formula & space group & method & result \\
\hline
C2N2Se2 & P212121 & PET-OMat-S+D3(BJ) (machine-learned potential) & cell volume 486.5 Å³; number of atoms in the cell 24 \\
vacancy-ordered double perovskite cesium titanium bromide & - & MS-PBEl & cell volume 1455 Å³; number of atoms in the cell 36; volume per atom 40.41 Å³ \\
BiCd$_3$PAs$_2$ & P-6m2, hexagonal & LDA & cell volume (Z = 1) 200.2 Å³ \\
Pd$_9$Te$_8$ & Fm-3m, cubic & PBE & cell volume (68 atoms) 1696 Å³ \\